Computed values

orthorhombic bismuth titanium oxide (BiTi8O7) in Cmmm, neutral O vacancy, Wyckoff 4j, x = 0, y = 0.18, z = 0.5, oxygen-rich growth; DFT (r2SCAN); defect formation energy 5.83 eV
monoclinic LaMgO6SbSr in P2_1; r2SCAN+U, scaled to measurement; energy of Mn²⁺'s emission from r2SCAN+U 1.88 eV
tetragonal AtLaO in P4/nmm, sheet, thickness 1 layer; rev-vdW-DF2; cleavage energy 0.24 J/m²
Ta4V2C3S3 in C2/c; DFT (r2SCAN); states at the Fermi level per eV per atom of its element (Ta 5d) 0.44; states at the Fermi level per eV per atom of its element (V 3d) 0.95; states at the Fermi level per eV per atom of its element (C 2p) 0.075; states at the Fermi level per eV per atom of its element (S 3p) 0.11
rhombohedral AsSb2Te in R-3m; r2SCAN+rVV10; density 6.77 g/cm³; energy above competing phases 106 meV/atom; cohesive energy 2.74 eV/atom; states at Fermi level 0.63 per eV per atom
Cs2Ac2NpS6 in C2/m; r2SCAN+rVV10; effective density of valence states at 300 K 4.2e+20 per cm³; distance to the next valence band of its spin 0.00 eV; distance to the valence top of the other spin 0.63 eV
tetragonal GdHS in P4/nmm, under 2 GPa pressure; hybrid DFT (HSE06); calculated band gap 0.22 eV
orthorhombic Lu-Co-Ga compound Lu2Co3Ga9 in Cmcm; DFT (r2SCAN); volume 15.0 Å³ per atom
ordered Hf0.5Zr0.5O2 in Pc, defect pair of interstitial H and a Mg atom occupying a Hf lattice site, atomically ordered alloy; DFT (r2SCAN) (remark: the host may rearrange around Mg_Hf–H_i(+2); a lower state of Mg_Hf–H_i(+2) may be missing; the host may rearrange around Mg_Hf–H_i(+1)); transition level above valence band (+2/+1) -0.12 eV
tetragonal strontium manganese arsenide (SrMn2As2) in I4/mmm, absolute temperature 600 K; DFT (r2SCAN); lattice thermal conductivity 1.5 W/(m K); isotopically pure lattice thermal conductivity 1.5 W/(m K); lattice thermal conductivity in 100 nm grains 1.3 W/(m K); lattice thermal diffusivity 0.79 mm²/s; isochoric heat capacity 1.87 MJ/(m³ K); heat capacity weighted anharmonic linewidth percent of frequency 4.1
monoclinic BaBrSb in P2_1/m; r2SCAN+rVV10; colour CIELAB (L*) 71; colour CIELAB (a*) 1; colour CIELAB (b*) 13; colour CIELAB (C*) 13
tetragonal PF5 (pentafluorophosphorane) in I4/m; r2SCAN+rVV10; elastic constant (C11) 20.1 GPa; elastic constant (C12) 12.4 GPa; elastic constant (C13) 11.2 GPa; elastic constant (C33) 221 GPa; elastic constant (C44) 20.7 GPa; elastic constant (C66) 16.2 GPa
Ca3AlN3 in P21/c, at 600 K; DFT (r2SCAN); frequency below which heat is carried in 100 nm grains (50%) 81 cm-1; frequency below which heat is carried in 100 nm grains (90%) 290 cm-1
YScTeO6 in P-31c, at 600 K; DFT (r2SCAN); lattice thermal conductivity (a) 5.1 W/(m K); lattice thermal conductivity (b) 5.1 W/(m K); lattice thermal conductivity (c) 3.9 W/(m K)
BaPdZn3 in Pm-3m; DFT (r2SCAN); plasma frequency 3.02 eV; rms Fermi velocity 4.83 ×10⁵ m/s; resistivity times mean free path 29.6 ×10⁻¹⁶ Ω m²
Sb3O4F in P2/c; DFT (r2SCAN); hole mass (at 12° from c) 1.4 m_e; hole mass (along b) 5.8 m_e; hole mass (at 12° from the normal to the bc plane) 7.3 m_e